PtMo in Pmma by AM05 -> average volume per atom 14.8 Å^3/atom
HfZrNi4Al2 in P-6m2 by DFT (r2SCAN) -> shear modulus μ 69.4 GPa, E-modulus 183 GPa, Poisson's ratio 0.32, theoretical density 8.09 g/cm³, bulk modulus 165 GPa, universal elastic anisotropy (AU) 0.03